Simulation summary

SiGeO<sub>4</sub> (I4<sub>1</sub>md)
functional: r2SCAN
volume of the unit cell: 205.0 Å³
number of formula units Z: 4

YBaF<sub>5</sub> (C2/c)
functional: r2SCAN
unit cell volume: 418.9 Å³
number of formula units Z: 4